Simulation summary

r2SCAN predicts that tetragonal SrMg2P2 (space group I4/mmm) has a unit-cell volume of 226.3 Å³, a number of atoms in the cell of 10 and a volume per atom of 22.63 Å³.